Fm3̄m Pd(110) on a Fddd Sc₂Se₃(001) substrate
functional: r²SCAN+rVV10
shortest distance across the interface: 2.56 angstrom
interface dipole potential step ΔV: 0.31 eV